{"compound": "TiNb15Co16Ge12Si4", "space_group": "No. 160", "method": "DFT (r2SCAN)", "shear modulus of elasticity [GPa]": 104, "Young's modulus [GPa]": 264}